{"formula": "Sb1 Y1 Zn1", "sg": "P63/mmc, hexagonal", "xc": "DFT-PBEsol", "volume of the unit cell (Z = 4) [Å³]": 268.0}
{"formula": "mu-Mo6Co7", "xc": "EAM (force field)", "unit cell volume (hexagonal axes) [Å³]": 531.1, "number of formula units Z": 3}
{"formula": "NaCl-type LaSb", "xc": "PET-OMAD-S (machine-learned potential)", "cell volume (8 atoms) [Å³]": 273.1}
{"formula": "GdCo3Ni2", "sg": "P6/mmm", "xc": "DFT-r2SCAN", "unit cell volume [Å³]": 82.50, "number of atoms in the cell": 6, "volume per atom [Å³]": 13.75}